When GaAu3Ag (P2_1/m, no. 11) is calculated with r²SCAN, the reflectivity at 450 nm is 65 %, the reflectivity at 550 nm is 75 %, the reflectivity at 633 nm is 77 % and the reflectivity at 650 nm is 78 %.